We ran r2SCAN on Co6Pd2FeNi (space group Amm2) and found that its magnetic moment is 1.49 μ_B/atom.
We ran PBEsol on HfS2 (space group Pbca) and found that its computed min. direct gap is 1.036 eV.
When La3CuO2S3 (space group Pnma) is calculated with r2SCAN, the computed minimum direct band gap is 1.23 eV.
We ran r2SCAN on Y4Ir (space group I4/m) and found that its (ρλ)_max (worst transport axis) is 43.8 ×10⁻¹⁶ Ω m².
When 119Sn Mössbauer spectroscopy of PrAuSn (space group P6_3/mmc) is calculated with r2SCAN, the δIS (Sn, rel. to CaSnO3 or SnO2) is 1.68 mm/s, the Sn quadrupole splitting is 0.48 mm/s, the tin electric field gradient (Vzz) is -5.81 ×10²¹ V/m² and the asymmetry parameter of the electric field gradient at Sn is 0.00.
We ran LAK on Cd2SiO4 (space group P-3m1) (on the lattice of Zn2SiO4) and found that its computed min. direct gap is 3.211 eV.
We ran r2SCAN on Pd5PtAs (space group P4/mmm) and found that its shear elastic modulus is 55.8 GPa, its elastic modulus (E) is 152 GPa, its Poisson's ratio (μ) is 0.36, its density ρ is 12.2 g/cm³, its modulus of hydrostatic compression is 181 GPa and its universal anisotropic index is 0.39.
When Nd2Ir3RhGe4 (space group P-4m2) (at 5 GPa) is calculated with PBEsol, the DOS within ~0.2 eV of EF is 0.527 states/eV per atom.
We ran r2SCAN on NiPd5Te (space group P4/mmm) and found that its density ρ is 10.4 g/cm³.
When Rh2CoAgAl4 (space group R-3m) is calculated with HSE06, the DOS within ~0.2 eV of EF is 0.406 states/eV per atom.
When Tl2SrThCl8 (space group Pmmm) is calculated with r²SCAN+rVV10, the thallium electric field gradient (Vzz) is 6.08 ×10²¹ V/m², the asymmetry parameter of the electric field gradient at Tl is 0.56, the strontium electric field gradient (Vzz) is -3.72 ×10²¹ V/m², the asymmetry parameter of the electric field gradient at Sr is 0.77, the Sr quadrupolar coupling constant CQ (absolute value) is 27.4 MHz and the position of the highest-frequency peak in the strontium NQR spectrum is 4.34 MHz.
When NiPd2O3 (space group Cccm) is calculated with r²SCAN+U, the maximum magnetic moment on an individual atom is 1.60 Bohr magnetons, the saturation magnetic polarisation Js is 0.00 T and the energy of the lowest non-ferromagnetic order relative to the ferromagnetic state is -13 meV per magnetic atom.
When CsTlSiS3 (space group P-1) is calculated with r²SCAN+rVV10, the effective hole mass along a direction 9° from the a axis is 0.81 m_0, the effective mass of holes at 11° to the ab-plane normal is 1.8 m_0 and the hole effective mass perpendicular to the ac plane is 2.4 m_0.
When Ca5YAu6 (space group Immm) is calculated with r2SCAN, the spectral reflectance R(λ) at 450 nm is 43 %, the spectral reflectance R(λ) at 550 nm is 38 %, the spectral reflectance R(λ) at 633 nm is 69 % and the spectral reflectance R(λ) at 650 nm is 72 %.
We ran r2SCAN on TiPd3Pt4 (space group I4/mmm) and found that its average Bader charge of Ti is 1.70 e, its average Bader charge of Pd is -0.01 e and its average Bader charge of Pt is -0.42 e.
We ran r2SCAN on the (120) facet of Zr2Al3 (space group Fdd2) and found that its surface energy per unit area is 1.83 J/m2.
When InUS4 (space group P2/m) is calculated with r²SCAN+rVV10, the in-plane electron effective mass is 19 m_0, the DOS effective mass md* of the conduction band is 18 m_0, the effective DOS Nc (T = 300 K) is 2e+21 cm⁻³, the ΔE to next CB (same spin) is 0.03 eV, the mdh* is 25 m_0 and the valence-band effective DOS at 300 K is 3.2e+21 cm⁻³.
When a sheet of HfZrS2Se2 is calculated with HSE06 (remark: doubtful), the ionization potential (IP) is 6.40 eV.
We ran r2SCAN on YCuAl (space group Pnma) and found that its color coordinate L* is 78, its colour parameter a* is 1, its color parameter b* is 9 and its CIE 1976 a,b chroma is 10.
We ran r²SCAN+rVV10 on TlHgCl3 (space group Pnma) and found that its convex hull distance ΔE_hull is 0.0 meV per atom, its energy of cohesion is 2.43 eV/atom, its density ρ is 6.34 g/cm³ and its E_form (SOC) is -0.979 eV/atom.
When a Ti_i center in tausonite (SrTiO3) is calculated with HSE06 (remark: The perfect crystal gains by a distortion that a defect or a carrier set off in the larger supercell, so it is probably unstable at 0 K, and these numbers are for the undistorted form), the ZPL energy for hole capture by the +3 charge state is 2.53 eV, the Franck–Condon shift for hole capture at charge +3 is 0.93 eV, the avg. phonon energy (h⁺ capture at q = +3) is 61 meV, the lower-bound estimate of the Huang–Rhys parameter S for hole trapping in charge state +3 is 15.2, the classical NMP hole-capture barrier (initial charge state +3) is 0.69 eV and the PL peak position for radiative hole capture by the +3 charge state is 1.60 eV.
When a C_N center in Ga7BN8 (space group Cm) (site 4b at 0.08 0.28 0.53, in the growth that favours it most) is calculated with r²SCAN with HSE06 band edges, the defect formation energy at the valence band maximum (q = +3) is 0.62 eV, the defect formation energy at the valence band maximum (q = +2) is 1.92 eV, the defect formation energy at the valence band maximum (q = 0) is 2.04 eV and the defect formation energy at the valence band maximum (q = -1) is 3.24 eV.
When PtAu3Ga2 (space group Cmc21) is calculated with r2SCAN, the bare conduction-electron plasma energy Ep is 5.16 eV, the lowest unscreened intraband plasma energy over electric-field directions is 4.85 eV, the plasmonic FOM (−Re ε/Im ε) at 633 nm is 0.34, the solar energy absorption of an opaque layer is 31 %, the daylight transmission at 10 nm thickness is 20 % and the width of the hyperbolic region is 0.00 eV.
When Ba5Al5Pb (space group P-6m2) is calculated with r2SCAN, the formation energy per atom is -0.44 eV/atom.
When SrAuScSe3 (space group P2_1/m) is calculated with r²SCAN + spin-orbit coupling (remark: The undoped crystal's own electrons and holes change the coefficient by 10 μV/K or more up to 10¹⁹ per cm³ at 300 K, up to 10²⁰ at 600 K and up to 10²⁰ at 900 K, and the second set's often at heavier doping and lower temperature too. Those values, of which some even have their sign reversed, hang on the gap, and on giving electrons and holes the same relaxation time. r2SCAN usually makes a gap too narrow. HSE06 gives these bands a gap of 0.50 eV), the smallest principal value of intrinsic σ/τ at 300 K is 0.083 ×10¹⁸ per Ω m s, the smallest principal value of intrinsic σ/τ at 600 K is 0.20 ×10¹⁸ per Ω m s and the smallest principal value of intrinsic σ/τ at 900 K is 0.33 ×10¹⁸ per Ω m s.
When BaSrCdBiAs (space group Cmc21) is calculated with r²SCAN+rVV10, the convex hull distance ΔE_hull is 8 meV per atom, the energy of cohesion is 3.28 eV/atom, the density ρ is 6.17 g/cm³ and the E_form (SOC) is -1.050 eV/atom.
We ran r²SCAN + spin-orbit coupling on holes in Ag3Sc3TiS8 (space group R-3m) (remark: The undoped crystal's own electrons and holes change the coefficient by 10 μV/K or more up to 10¹⁹ per cm³ at 900 K, and the second set's often at heavier doping and lower temperature too. Those values hang on the gap, and on giving electrons and holes the same relaxation time. r2SCAN usually makes a gap too narrow. HSE06 gives these bands a gap of 1.61 eV) and found that its thermopower at 300 K for a doping level of 1e+18 cm⁻³ is 630 μV/K, its thermopower at 300 K for a doping level of 1e+19 cm⁻³ is 434 μV/K, its thermopower at 300 K for a doping level of 1e+20 cm⁻³ is 246 μV/K and its thermopower at 300 K for a doping level of 1e+21 cm⁻³ is 70 μV/K.
We ran r²SCAN with HSE06 band edges on a Mg_Cu center in La3CuSiS7 (space group P6_3) (in the growth that favours it most) and found that its midgap formation energy is 0.23 eV.
When AgReCl6 (space group R-3) is calculated with r2SCAN, the silver electric field gradient (Vzz) is -0.88 ×10²¹ V/m², the asymmetry parameter of the electric field gradient at Ag is 0.00, the rhenium electric field gradient (Vzz) is -4.32 ×10²¹ V/m², the asymmetry parameter of the electric field gradient at Re is 0.00, the Re quadrupolar coupling constant CQ (absolute value) is 203 MHz and the position of the highest-frequency peak in the rhenium NQR spectrum is 60.8 MHz.
We ran r2SCAN on BaMgPt2Zn (space group I-4m2) and found that its D(EF) is 0.33 per eV per atom.
When Cs2IrCl5F (space group I4mm) is calculated with r²SCAN+rVV10 shifted to the HSE06 gap, the computed optical absorption onset relative to Eg is 0.05 eV, the direct absorption onset at α = 10 μm⁻¹ is 1.59 eV, the direct optical absorption coefficient α at λ = 589 nm is 0.062 per μm and the maximum theoretical PV efficiency for a 0.5-micrometer-thick absorber (direct absorption only) is 14.4 %.
When Au2InBi (space group Pmmm) is calculated with LDA, the average volume per atom is 23.0 Å³/atom.